Calculated properties

DFT-r2SCAN gives BaPd$_{2}$PtAs$_{2}$ (barium palladium platinum arsenide) in No. 139 a number of electrons in occupied 5p states per Ba atom of 6.0, a band center ε_5p − E$_{F}$ of occupied Ba states of -13.81 eV, a number of electrons in occupied 4d states per Pd atom of 9.2, a band center ε_4d − E$_{F}$ of occupied Pd states of -3.42 eV, a number of electrons in occupied 5d states per Pt atom of 9.1 and a band center ε_5d − E$_{F}$ of occupied Pt states of -3.04 eV.
DFT-r2SCAN predicts that Zr$_{6}$Fe$_{2}$N (zirconium iron nitride) in No. 14 has a number of electrons in occupied 4d states per Zr atom of 3.0, a band center ε_4d − E$_{F}$ of occupied Zr states of -1.82 eV, a number of electrons in occupied 3d states per Fe atom of 6.9, a band center ε_3d − E$_{F}$ of occupied Fe states of -1.95 eV, a number of electrons in occupied 2p states per N atom of 4.1 and a band center ε_2p − E$_{F}$ of occupied N states of -4.84 eV.
DFT-r2SCAN predicts that Ti$_{3}$Nb$_{13}$ intermetallic in No. 38 has a number of electrons in occupied 3d states per Ti atom of 2.7, a band center ε_3d − E$_{F}$ of occupied Ti states of -1.18 eV, a number of electrons in occupied 4d states per Nb atom of 4.3 and a band center ε_4d − E$_{F}$ of occupied Nb states of -1.66 eV.
DFT-r2SCAN gives N8Na4U3Zn in R-3m, no. 166 a number of electrons in occupied 3d states per Zn atom of 10, a centroid of the occupied Zn 3d PDOS (E$_{VBM}$ = 0) of -5.96 eV, a number of electrons in occupied 6d states per U atom of 2.0, a centroid of the occupied U 6d PDOS (E$_{VBM}$ = 0) of -3.05 eV, a number of electrons in occupied 5f states per U atom of 2.6 and a centroid of the occupied U 5f PDOS (E$_{VBM}$ = 0) of -1.56 eV.
DFT-r2SCAN gives Sc$_{5}$CoIn$_{4}$ intermetallic in No. 123 a number of electrons in occupied 3d states per Sc atom of 1.9, a band center ε_3d − E$_{F}$ of occupied Sc states of -1.63 eV, a number of electrons in occupied 3d states per Co atom of 7.8, a band center ε_3d − E$_{F}$ of occupied Co states of -2.31 eV, a number of electrons in occupied 5s states per In atom of 1.2 and a band center ε_5s − E$_{F}$ of occupied In states of -5.97 eV.
DFT-r2SCAN predicts that AuHfNTi2 in P4/mmm, no. 123 has a number of electrons in occupied 5d states per Hf atom of 3.0, a band center ε_5d − E$_{F}$ of occupied Hf states of -2.83 eV, a number of electrons in occupied 3d states per Ti atom of 2.8, a band center ε_3d − E$_{F}$ of occupied Ti states of -1.97 eV, a number of electrons in occupied 5d states per Au atom of 9.5 and a band center ε_5d − E$_{F}$ of occupied Au states of -5.24 eV.
DFT-r2SCAN predicts that CaTa$_{2}$O$_{6}$ (calcium tantalum oxide) in No. 136 has a number of electrons in occupied 5d states per Ta atom of 2.3, a centroid of the occupied Ta 5d PDOS (E$_{VBM}$ = 0) of -4.05 eV, a number of electrons in occupied 2p states per O atom of 5.0 and a centroid of the occupied O 2p PDOS (E$_{VBM}$ = 0) of -2.63 eV.
DFT-r2SCAN predicts that YIrGe (yttrium iridium germanide) in No. 62 has a number of electrons in occupied 4d states per Y atom of 2.1, a band center ε_4d − E$_{F}$ of occupied Y states of -2.70 eV, a number of electrons in occupied 5d states per Ir atom of 8.0, a band center ε_5d − E$_{F}$ of occupied Ir states of -2.88 eV, a number of electrons in occupied 4s states per Ge atom of 1.3 and a band center ε_4s − E$_{F}$ of occupied Ge states of -9.45 eV.
DFT-r2SCAN gives LaCuSi (lanthanum copper silicide) in No. 194 a number of electrons in occupied 5d states per La atom of 2.1, a band center ε_5d − E$_{F}$ of occupied La states of -2.48 eV, a number of electrons in occupied 4f states per La atom of 0.2, a band center ε_4f − E$_{F}$ of occupied La states of -1.69 eV, a number of electrons in occupied 3d states per Cu atom of 9.7 and a band center ε_3d − E$_{F}$ of occupied Cu states of -3.34 eV.
DFT-r2SCAN gives Y$_{2}$Sc$_{2}$Sn$_{2}$O (yttrium scandium tin oxide) in No. 139 a number of electrons in occupied 5p states per Sn atom of 3.3, a band center ε_5p − E$_{F}$ of occupied Sn states of -2.47 eV, a number of electrons in occupied 2p states per O atom of 5.0 and a band center ε_2p − E$_{F}$ of occupied O states of -6.38 eV.
DFT-r2SCAN gives Fe4GaAl3 in Pmmm a number of electrons in occupied 3d states per Fe atom of 6.8, a band center ε_3d − E$_{F}$ of occupied Fe states of -2.83 eV, a number of electrons in occupied 4s states per Ga atom of 1.1, a band center ε_4s − E$_{F}$ of occupied Ga states of -7.90 eV, a number of electrons in occupied 4p states per Ga atom of 2.6 and a band center ε_4p − E$_{F}$ of occupied Ga states of -4.37 eV.
r2SCAN+rVV10 predicts that RbNaMg$_{2}$P$_{2}$ (rubidium sodium magnesium phosphide) in No. 99 has a number of electrons in occupied 4p states per Rb atom of 6.0, a centroid of the occupied Rb 4p PDOS (E$_{VBM}$ = 0) of -11.27 eV, a number of electrons in occupied 3p states per P atom of 4.9 and a centroid of the occupied P 3p PDOS (E$_{VBM}$ = 0) of -1.36 eV.
DFT-r2SCAN gives La$_{3}$Ni$_{9}$Si$_{2}$ (lanthanum nickel silicide) in No. 71 a number of electrons in occupied 3p states per Si atom of 3.1 and a band center ε_3p − E$_{F}$ of occupied Si states of -4.04 eV.
r2SCAN+rVV10 predicts that C11H17N5O in P-1 has a number of electrons in occupied 2p states per C atom of 2.8, a centroid of the occupied C 2p PDOS (E$_{VBM}$ = 0) of -4.12 eV, a number of electrons in occupied 1s states per H atom of 0.7, a centroid of the occupied H 1s PDOS (E$_{VBM}$ = 0) of -4.34 eV, a number of electrons in occupied 2p states per O atom of 4.7 and a centroid of the occupied O 2p PDOS (E$_{VBM}$ = 0) of -2.56 eV.
DFT-r2SCAN gives La$_{14}$YSn intermetallic in No. 123 a number of electrons in occupied 5d states per La atom of 2.3, a band center ε_5d − E$_{F}$ of occupied La states of -0.94 eV, a number of electrons in occupied 4f states per La atom of 0.1, a band center ε_4f − E$_{F}$ of occupied La states of -0.61 eV, a number of electrons in occupied 4d states per Y atom of 1.7 and a band center ε_4d − E$_{F}$ of occupied Y states of -0.78 eV.
DFT-r2SCAN predicts that Rb$_{2}$LiGa$_{3}$F$_{12}$ (rubidium lithium gallium fluoride) in No. 166 has a number of electrons in occupied 4p states per Rb atom of 6.0, a centroid of the occupied Rb 4p PDOS (E$_{VBM}$ = 0) of -7.12 eV, a number of electrons in occupied 4s states per Ga atom of 0.4, a centroid of the occupied Ga 4s PDOS (E$_{VBM}$ = 0) of -5.20 eV, a number of electrons in occupied 4p states per Ga atom of 0.6 and a centroid of the occupied Ga 4p PDOS (E$_{VBM}$ = 0) of -3.19 eV.
DFT-r2SCAN gives Mg3(AsO4)2 in P21/c a number of electrons in occupied 4s states per As atom of 0.5, a centroid of the occupied As 4s PDOS (E$_{VBM}$ = 0) of -7.79 eV, a number of electrons in occupied 4p states per As atom of 1.2, a centroid of the occupied As 4p PDOS (E$_{VBM}$ = 0) of -4.14 eV, a number of electrons in occupied 2p states per O atom of 5.2 and a centroid of the occupied O 2p PDOS (E$_{VBM}$ = 0) of -1.84 eV.
DFT-r2SCAN gives La2Pd6P3 in P-62m a number of electrons in occupied 5d states per La atom of 2.1, a band center ε_5d − E$_{F}$ of occupied La states of -3.17 eV, a number of electrons in occupied 4f states per La atom of 0.2, a band center ε_4f − E$_{F}$ of occupied La states of -2.50 eV, a number of electrons in occupied 4d states per Pd atom of 9.2 and a band center ε_4d − E$_{F}$ of occupied Pd states of -3.47 eV.
DFT-r2SCAN predicts that ZnAl$_{6}$ intermetallic in No. 63 has a number of electrons in occupied 3d states per Zn atom of 9.9, a band center ε_3d − E$_{F}$ of occupied Zn states of -8.37 eV, a number of electrons in occupied 3p states per Al atom of 2.2 and a band center ε_3p − E$_{F}$ of occupied Al states of -4.42 eV.
DFT-r2SCAN predicts that Zr$_{2}$Zn$_{2}$Ga intermetallic in No. 127 has a number of electrons in occupied 4p states per Ga atom of 3.0 and a band center ε_4p − E$_{F}$ of occupied Ga states of -2.88 eV.
DFT-r2SCAN predicts that K$_{2}$Be$_{2}$Si$_{3}$O$_{9}$ in No. 14 has a number of electrons in occupied 3p states per K atom of 6.0, a centroid of the occupied K 3p PDOS (E$_{VBM}$ = 0) of -11.17 eV, a number of electrons in occupied 3p states per Si atom of 0.9, a centroid of the occupied Si 3p PDOS (E$_{VBM}$ = 0) of -4.42 eV, a number of electrons in occupied 2p states per O atom of 5.2 and a centroid of the occupied O 2p PDOS (E$_{VBM}$ = 0) of -2.62 eV.
DFT-r2SCAN predicts that Lu3NbO7 in P-1 has a number of electrons in occupied 5d states per Lu atom of 1.2, a centroid of the occupied Lu 5d PDOS (E$_{VBM}$ = 0) of -2.87 eV, a number of electrons in occupied 4f states per Lu atom of 14, a centroid of the occupied Lu 4f PDOS (E$_{VBM}$ = 0) of -1.92 eV, a number of electrons in occupied 4d states per Nb atom of 2.5 and a centroid of the occupied Nb 4d PDOS (E$_{VBM}$ = 0) of -4.25 eV.
r2SCAN+rVV10 gives Tl$_{3}$YAc$_{2}$Se$_{6}$ (thallium yttrium actinium selenide) in No. 12 a number of electrons in occupied 6s states per Tl atom of 1.9, a centroid of the occupied Tl 6s PDOS (E$_{VBM}$ = 0) of -4.57 eV, a number of electrons in occupied 6p states per Tl atom of 0.9, a number of electrons in occupied 4d states per Y atom of 1.7, a number of electrons in occupied 6d states per Ac atom of 1.8 and a number of electrons in occupied 5f states per Ac atom of 0.4.
DFT-r2SCAN gives Ba2ZnGe3 in P63/mmc a number of electrons in occupied 4p states per Ge atom of 3.5 and a band center ε_4p − E$_{F}$ of occupied Ge states of -2.47 eV.
DFT-r2SCAN gives CuO8W2Y in P2/c, no. 13 a number of electrons in occupied 2p states per O atom of 4.9 and a centroid of the occupied O 2p PDOS (E$_{VBM}$ = 0) of -5.12 eV.
r2SCAN+rVV10 gives C30H34N8O8 in P-1 a number of electrons in occupied 2p states per C atom of 2.7, a centroid of the occupied C 2p PDOS (E$_{VBM}$ = 0) of -4.87 eV, a number of electrons in occupied 1s states per H atom of 0.6, a centroid of the occupied H 1s PDOS (E$_{VBM}$ = 0) of -5.77 eV, a number of electrons in occupied 2p states per O atom of 4.8 and a centroid of the occupied O 2p PDOS (E$_{VBM}$ = 0) of -3.44 eV.
DFT-r2SCAN predicts that LaHgSi (lanthanum mercury silicide) in No. 63 has a number of electrons in occupied 3p states per Si atom of 2.8 and a band center ε_3p − E$_{F}$ of occupied Si states of -3.28 eV.
DFT-r2SCAN predicts that Sc5ZrRh4 in P4/mmm has a number of electrons in occupied 3d states per Sc atom of 1.8, a band center ε_3d − E$_{F}$ of occupied Sc states of -2.38 eV, a number of electrons in occupied 4d states per Zr atom of 3.3, a band center ε_4d − E$_{F}$ of occupied Zr states of -1.02 eV, a number of electrons in occupied 4d states per Rh atom of 8.4 and a band center ε_4d − E$_{F}$ of occupied Rh states of -2.94 eV.
DFT-r2SCAN predicts that Nb$_{2}$Ru$_{2}$SbAs in No. 6 has a number of electrons in occupied 4d states per Nb atom of 4.1, a centroid of the occupied Nb 4d PDOS (E$_{VBM}$ = 0) of -2.26 eV, a number of electrons in occupied 4d states per Ru atom of 7.5, a centroid of the occupied Ru 4d PDOS (E$_{VBM}$ = 0) of -2.54 eV, a number of electrons in occupied 5s states per Sb atom of 1.4 and a centroid of the occupied Sb 5s PDOS (E$_{VBM}$ = 0) of -10.29 eV.
DFT-r2SCAN gives YBe$_{2}$B$_{4}$O$_{8}$(BO$_{3}$) in No. 33 a number of electrons in occupied 4d states per Y atom of 1.0, a centroid of the occupied Y 4d PDOS (E$_{VBM}$ = 0) of -2.89 eV, a number of electrons in occupied 2p states per B atom of 1.1, a centroid of the occupied B 2p PDOS (E$_{VBM}$ = 0) of -4.84 eV, a number of electrons in occupied 2p states per O atom of 4.9 and a centroid of the occupied O 2p PDOS (E$_{VBM}$ = 0) of -2.99 eV.
r2SCAN+U+rVV10 predicts that PbFe(TeO$_{3}$)$_{2}$ in No. 15 has a number of electrons in occupied 5s states per Te atom of 1.3, a centroid of the occupied Te 5s PDOS (E$_{VBM}$ = 0) of -9.27 eV, a number of electrons in occupied 5p states per Te atom of 2.0, a centroid of the occupied Te 5p PDOS (E$_{VBM}$ = 0) of -5.26 eV, a number of electrons in occupied 2p states per O atom of 5.0 and a centroid of the occupied O 2p PDOS (E$_{VBM}$ = 0) of -3.75 eV.
DFT-r2SCAN predicts that AuSn in Fm-3m has a number of electrons in occupied 5d states per Au atom of 9.6, a band center ε_5d − E$_{F}$ of occupied Au states of -4.90 eV, a number of electrons in occupied 5s states per Sn atom of 1.7, a band center ε_5s − E$_{F}$ of occupied Sn states of -6.98 eV, a number of electrons in occupied 5p states per Sn atom of 2.5 and a band center ε_5p − E$_{F}$ of occupied Sn states of -3.44 eV.